DFT results

- LaPbBr₅ [#11]: r²SCAN+rVV10 nearest neighbours (La–Br) 2.91 Å, nearest neighbours (Pb–Br) 2.97 Å